hybrid DFT (HSE06) run on cesium rubidium sodium arsenide Cs2RbNa3As2 in R-3m (remark: doubtful: the cell and its end members may not have kept one structure) finished: energy relative to the composition-weighted average of Cs3Na3As2 and Rb3Na3As2 in their R-3m forms = 14.68 meV/atom